Computed values

Al₃Cu₄Mg (space group #123) | DFT (r2SCAN) | ε2 at 0.5 eV excluding the intraband (Drude) term: 31 | ε2 at 0.75 eV excluding the intraband (Drude) term: 18 | ε2 at 1 eV excluding the intraband (Drude) term: 25 | ε2 at 1.25 eV excluding the intraband (Drude) term: 36 | ε2 at 1.5 eV excluding the intraband (Drude) term: 32 | ε2 at 2 eV excluding the intraband (Drude) term: 37
ZrMn4Si2 (space group P42/mnm) | DFT (r2SCAN) | ε2 at 3 eV excluding the intraband (Drude) term: 14 | ε2 at 5 eV excluding the intraband (Drude) term: 9.6
Sc2Mg2Tc (space group I4/mmm) | DFT (r2SCAN) | ε2 at 0.5 eV excluding the intraband (Drude) term: 83 | ε2 at 0.75 eV excluding the intraband (Drude) term: 49 | ε2 at 1 eV excluding the intraband (Drude) term: 38 | ε2 at 1.25 eV excluding the intraband (Drude) term: 24 | ε2 at 1.5 eV excluding the intraband (Drude) term: 17 | ε2 at 2 eV excluding the intraband (Drude) term: 20
InZnZr₃ (space group #11) | DFT (r2SCAN) | ε2 at 0.5 eV excluding the intraband (Drude) term: 66 | ε2 at 0.75 eV excluding the intraband (Drude) term: 51 | ε2 at 1 eV excluding the intraband (Drude) term: 36 | ε2 at 1.25 eV excluding the intraband (Drude) term: 28 | ε2 at 1.5 eV excluding the intraband (Drude) term: 24 | ε2 at 2 eV excluding the intraband (Drude) term: 20
CoPtBe2 (space group Fm-3m) | DFT (r2SCAN) | ε2 at 0.5 eV excluding the intraband (Drude) term: 22 | ε2 at 0.75 eV excluding the intraband (Drude) term: 32 | ε2 at 1 eV excluding the intraband (Drude) term: 26 | ε2 at 1.25 eV excluding the intraband (Drude) term: 23 | ε2 at 1.5 eV excluding the intraband (Drude) term: 24 | ε2 at 2 eV excluding the intraband (Drude) term: 28
CuSBr (space group #164) | r2SCAN+rVV10 | ε2 at 3 eV excluding the intraband (Drude) term: 1.6 | ε2 at 5 eV excluding the intraband (Drude) term: 3.4
Zn₅Ni₂ (space group #127) | DFT (r2SCAN) | ε2 at 0.5 eV excluding the intraband (Drude) term: 30 | ε2 at 0.75 eV excluding the intraband (Drude) term: 19 | ε2 at 1 eV excluding the intraband (Drude) term: 11 | ε2 at 1.25 eV excluding the intraband (Drude) term: 8.7 | ε2 at 1.5 eV excluding the intraband (Drude) term: 8.6 | ε2 at 2 eV excluding the intraband (Drude) term: 14
Ga₄Cu₂Pd₃ (space group #12) | DFT (r2SCAN) | ε2 at 0.5 eV excluding the intraband (Drude) term: 106 | ε2 at 0.75 eV excluding the intraband (Drude) term: 57 | ε2 at 1 eV excluding the intraband (Drude) term: 43 | ε2 at 1.25 eV excluding the intraband (Drude) term: 34 | ε2 at 1.5 eV excluding the intraband (Drude) term: 21 | ε2 at 2 eV excluding the intraband (Drude) term: 12